{"compound": "cubic SnGe7", "space_group": "P-43m", "method": "r2SCAN", "first-neighbor distance r(Ge–Ge) [Å]": 2.48, "minimum tin–germanium bond distance d_min [Å]": 2.59}